r2SCAN+rVV10 predicts that AlSbO3 (space group P212121) has a layer exfoliation energy of 23.2 meV/Å^2, an E_exfoliation of 63 meV per atom and an exfoliation energy E_exf with the layer frozen at its bulk geometry of 31.1 meV/Å^2.
r²SCAN gives RuGe4P4 (space group P1, #1) a ratio of bulk to shear moduli (K/G) of 1.34, a longitudinal sound velocity vL of 6.55 km s⁻¹, a sound velocity vT (shear mode) of 4.01 km s⁻¹, a vm of 4.42 km s⁻¹, a ΘD of 501 K and a minimum lattice thermal conductivity of 1.2 W/mK.
r²SCAN predicts that Hf3TiN4 (space group C2/m, #12) has a density of electronic states g(E) within roughly 0.4 eV on either side of the Fermi level of 0.353 states/eV per atom.
r²SCAN gives AuGaSe2 (space group P42/m) (+2% biaxial strain in the (110) plane) an E_strain of 2.553 meV per atom and a ⟨σ∥⟩ (tension positive) of 0.659 GPa.